When ZrAu5 [C2/m] is calculated with DFT (r2SCAN), the energy above hull is 71 meV/atom, the cohesive energy is 4.12 eV/atom, the states at Fermi level is 0.43 per eV per atom, the unenhanced Sommerfeld coefficient is 6.06 mJ/(mol K²), the density is 16.32 g/cm³ and the formation energy with spin-orbit coupling is -0.329 eV/atom.

We ran DFT (r2SCAN) on tetragonal HfAuIn2 [#123] and found that its energy above hull is 92 meV/atom, its cohesive energy is 3.96 eV/atom, its states at Fermi level is 0.37 per eV per atom, its unenhanced Sommerfeld coefficient is 3.52 mJ/(mol K²), its density is 12.39 g/cm³ and its formation energy with spin-orbit coupling is -0.320 eV/atom.

When hexagonal Ra5Al5Pb [#187] is calculated with DFT (r2SCAN), the energy above hull is 0.0 meV/atom, the cohesive energy is 2.86 eV/atom, the states at Fermi level is 0.37 per eV per atom, the unenhanced Sommerfeld coefficient is 9.6 mJ/(mol K²), the density is 6.11 g/cm³ and the formation energy with spin-orbit coupling is -0.312 eV/atom.

We ran DFT (r2SCAN) on Tb4PdGa12 [Im-3m] and found that its energy above hull is 0.0 meV/atom, its states at Fermi level is 0.19 per eV per atom, its unenhanced Sommerfeld coefficient is 7.7 mJ/(mol K²) and its density is 8.31 g/cm³.

We ran DFT (r2SCAN) on monoclinic Zr2TiN2 [#12] and found that its energy above hull is 9 meV/atom, its cohesive energy is 6.77 eV/atom, its states at Fermi level is 0.35 per eV per atom, its unenhanced Sommerfeld coefficient is 4.10 mJ/(mol K²) and its density is 6.36 g/cm³.

When cubic Nb3AuGa [#198] is calculated with DFT (r2SCAN), the energy above hull is 88 meV/atom, the cohesive energy is 5.34 eV/atom, the states at Fermi level is 0.40 per eV per atom, the unenhanced Sommerfeld coefficient is 4.75 mJ/(mol K²), the density is 10.62 g/cm³ and the formation energy with spin-orbit coupling is -0.257 eV/atom.

When monoclinic Ta6Nb3Te2S3 [#11] is calculated with DFT (r2SCAN), the energy above hull is 10 meV/atom, the cohesive energy is 6.36 eV/atom, the states at Fermi level is 0.46 per eV per atom, the unenhanced Sommerfeld coefficient is 15.3 mJ/(mol K²), the density is 10.67 g/cm³ and the formation energy with spin-orbit coupling is -0.620 eV/atom.

When TiNb12In3 [Pmmm] is calculated with DFT (r2SCAN), the energy above hull is 18 meV/atom, the cohesive energy is 5.63 eV/atom, the states at Fermi level is 1.22 per eV per atom, the unenhanced Sommerfeld coefficient is 45.8 mJ/(mol K²) and the density is 8.45 g/cm³.

When Ti4Zn2CN [P-3m1] is calculated with DFT (r2SCAN), the energy above hull is 64 meV/atom, the cohesive energy is 5.14 eV/atom, the states at Fermi level is 0.51 per eV per atom, the unenhanced Sommerfeld coefficient is 9.68 mJ/(mol K²) and the density is 5.41 g/cm³.

When hexagonal Y5Si3H [#193] is calculated with DFT (r2SCAN), the energy above hull is 6 meV/atom, the cohesive energy is 4.90 eV/atom, the states at Fermi level is 0.47 per eV per atom, the unenhanced Sommerfeld coefficient is 9.99 mJ/(mol K²) and the density is 4.52 g/cm³.

When rhombohedral Na4Bi3MnS8 [#166] is calculated with DFT (r2SCAN), the energy above hull is 48 meV/atom, the cohesive energy is 3.27 eV/atom, the states at Fermi level is 0.23 per eV per atom, the unenhanced Sommerfeld coefficient is 8.8 mJ/(mol K²), the density is 4.71 g/cm³ and the formation energy with spin-orbit coupling is -0.829 eV/atom.

When orthorhombic TaCuSi [#74] is calculated with DFT (r2SCAN), the energy above hull is 33 meV/atom, the cohesive energy is 5.91 eV/atom, the states at Fermi level is 0.12 per eV per atom, the unenhanced Sommerfeld coefficient is 0.87 mJ/(mol K²), the density is 11.3 g/cm³ and the formation energy with spin-orbit coupling is -0.402 eV/atom.

We ran DFT (r2SCAN) on YPd2GaSi [P4/nmm] and found that its energy above hull is 0.0 meV/atom, its cohesive energy is 4.88 eV/atom, its states at Fermi level is 0.51 per eV per atom, its unenhanced Sommerfeld coefficient is 6.00 mJ/(mol K²) and its density is 7.52 g/cm³.

When tetragonal La2Rh3ZnP4 [#115] is calculated with DFT (r2SCAN), the energy above hull is 42 meV/atom, the cohesive energy is 5.04 eV/atom, the states at Fermi level is 0.31 per eV per atom, the unenhanced Sommerfeld coefficient is 7.4 mJ/(mol K²) and the density is 7.46 g/cm³.

We ran DFT (r2SCAN) on tetragonal Li3Pt2P [#141] and found that its energy above hull is 0.0 meV/atom, its cohesive energy is 4.02 eV/atom, its states at Fermi level is 0.22 per eV per atom, its unenhanced Sommerfeld coefficient is 3.12 mJ/(mol K²), its density is 9.66 g/cm³ and its formation energy with spin-orbit coupling is -0.751 eV/atom.

When La2PdPtSi4 [Amm2] is calculated with DFT (r2SCAN), the energy above hull is 11 meV/atom, the cohesive energy is 5.54 eV/atom, the states at Fermi level is 0.35 per eV per atom, the unenhanced Sommerfeld coefficient is 6.72 mJ/(mol K²), the density is 7.29 g/cm³ and the formation energy with spin-orbit coupling is -0.995 eV/atom.

We ran r2SCAN+rVV10 on monoclinic CsPaSe2 [#11] and found that its energy above hull is 55 meV/atom, its cohesive energy is 4.77 eV/atom, its states at Fermi level is 0.50 per eV per atom, its unenhanced Sommerfeld coefficient is 4.68 mJ/(mol K²), its density is 6.75 g/cm³ and its formation energy with spin-orbit coupling is -1.503 eV/atom.

We ran DFT (r2SCAN) on AgAsSe [P21] and found that its energy above hull is 84 meV/atom, its cohesive energy is 2.79 eV/atom, its states at Fermi level is 0.017 per eV per atom, its unenhanced Sommerfeld coefficient is 0.12 mJ/(mol K²) and its density is 6.06 g/cm³.

When tetragonal La2ScAg2 [#127] is calculated with DFT (r2SCAN), the energy above hull is 63 meV/atom, the cohesive energy is 3.68 eV/atom, the states at Fermi level is 1.16 per eV per atom, the unenhanced Sommerfeld coefficient is 13.65 mJ/(mol K²) and the density is 6.43 g/cm³.

When cubic NiGaGe [#216] is calculated with DFT (r2SCAN), the energy above hull is 30 meV/atom, the cohesive energy is 4.06 eV/atom, the states at Fermi level is 0.33 per eV per atom, the unenhanced Sommerfeld coefficient is 2.34 mJ/(mol K²) and the density is 7.51 g/cm³.

We ran DFT (r2SCAN) on tetragonal Sc5HfPd4 [#123] and found that its energy above hull is 38 meV/atom, its cohesive energy is 5.00 eV/atom, its states at Fermi level is 0.71 per eV per atom, its unenhanced Sommerfeld coefficient is 16.7 mJ/(mol K²), its density is 7.28 g/cm³ and its formation energy with spin-orbit coupling is -0.704 eV/atom.

We ran DFT (r2SCAN) on monoclinic Mg3Ag2Au2 [#12] and found that its energy above hull is 40 meV/atom, its cohesive energy is 2.91 eV/atom, its states at Fermi level is 0.27 per eV per atom, its unenhanced Sommerfeld coefficient is 4.55 mJ/(mol K²), its density is 9.14 g/cm³ and its formation energy with spin-orbit coupling is -0.389 eV/atom.

When cubic Sr2Ca6RhAg [#225] is calculated with DFT (r2SCAN), the energy above hull is 24 meV/atom, the cohesive energy is 2.61 eV/atom, the states at Fermi level is 0.53 per eV per atom, the unenhanced Sommerfeld coefficient is 12.5 mJ/(mol K²) and the density is 2.67 g/cm³.

We ran DFT (r2SCAN) on orthorhombic Yb3CoSn6 [#63] and found that its energy above hull is 0.0 meV/atom, its cohesive energy is 3.52 eV/atom, its states at Fermi level is 0.55 per eV per atom, its unenhanced Sommerfeld coefficient is 13.0 mJ/(mol K²), its density is 8.84 g/cm³ and its formation energy with spin-orbit coupling is -0.494 eV/atom.

We ran DFT (r2SCAN) on rhombohedral Ca3Ni6GaB2 [#166] and found that its energy above hull is 0.0 meV/atom, its cohesive energy is 4.50 eV/atom, its states at Fermi level is 0.50 per eV per atom, its unenhanced Sommerfeld coefficient is 14.0 mJ/(mol K²) and its density is 5.72 g/cm³.

We ran DFT (r2SCAN) on trigonal Mg2Ir3Sb [#164] and found that its energy above hull is 50 meV/atom, its cohesive energy is 4.91 eV/atom, its states at Fermi level is 0.31 per eV per atom, its unenhanced Sommerfeld coefficient is 4.38 mJ/(mol K²), its density is 13.45 g/cm³ and its formation energy with spin-orbit coupling is -0.323 eV/atom.

When Mg4RhPd3 [R-3m] is calculated with DFT (r2SCAN), the energy above hull is 2 meV/atom, the cohesive energy is 3.76 eV/atom, the states at Fermi level is 0.23 per eV per atom, the unenhanced Sommerfeld coefficient is 4.40 mJ/(mol K²) and the density is 7.03 g/cm³.

When La2RhIn8 [P4/mmm] is calculated with DFT (r2SCAN), the energy above hull is 1 meV/atom, the cohesive energy is 3.54 eV/atom, the states at Fermi level is 0.39 per eV per atom, the unenhanced Sommerfeld coefficient is 10.0 mJ/(mol K²) and the density is 7.78 g/cm³.

When orthorhombic Sr2Pd2In [#43] is calculated with DFT (r2SCAN), the energy above hull is 20 meV/atom, the cohesive energy is 3.53 eV/atom, the states at Fermi level is 0.57 per eV per atom, the unenhanced Sommerfeld coefficient is 6.70 mJ/(mol K²) and the density is 6.41 g/cm³.

When tetragonal La2YRh4As3 [#115] is calculated with DFT (r2SCAN), the energy above hull is 88 meV/atom, the cohesive energy is 5.32 eV/atom, the states at Fermi level is 0.53 per eV per atom, the unenhanced Sommerfeld coefficient is 12.4 mJ/(mol K²) and the density is 8.46 g/cm³.

We ran DFT (r2SCAN) on hexagonal Sc2CS [#194] and found that its energy above hull is 7 meV/atom, its cohesive energy is 6.20 eV/atom, its states at Fermi level is 0.015 per eV per atom, its unenhanced Sommerfeld coefficient is 0.16 mJ/(mol K²) and its density is 3.62 g/cm³.

When orthorhombic BaSrGaSi [#38] is calculated with DFT (r2SCAN), the energy above hull is 33 meV/atom, the cohesive energy is 3.34 eV/atom, the states at Fermi level is 0.45 per eV per atom, the unenhanced Sommerfeld coefficient is 4.20 mJ/(mol K²) and the density is 4.19 g/cm³.